Computed values

1. AuCaZn in Pnma: BEEF-vdW E_form -0.6 eV/atom
2. RbBe2F5 in P31m: DFT (r2SCAN) E_form -3.4 eV/atom
3. Al₅Co in P2/m: MACE-MPA-0 (machine-learned potential) E_form -0.1 eV/atom
4. CNTaTi in R3m: DFT (r2SCAN) E_form -1.2 eV/atom
5. Hf₂LuRh₂Sb₃ in P3m1: DFT (r2SCAN) E_form -1.0 eV/atom
6. Au₂HoSi₂ in I4/mmm: DFT (r2SCAN) E_form -0.6 eV/atom
7. Cs₂CuS₄Ta in Fddd: hybrid DFT (HSE06) E_form -1.3 eV/atom
8. Ge₄Hf₂Ni₃ in Cmce: DFT (r2SCAN) E_form -0.5 eV/atom
9. Pb₂S₃Tl₂ in C2/c: r2SCAN+rVV10 E_form -0.5 eV/atom
10. Bi₂Sn₂Sr in R3̄m: DFT (r2SCAN) E_form -0.4 eV/atom
11. Ta2Nb3Si3B in Cmcm: DFT (PBE) E_form -0.7 eV/atom
12. Tl3NbO4 in R3m: r2SCAN+rVV10 E_form -1.6 eV/atom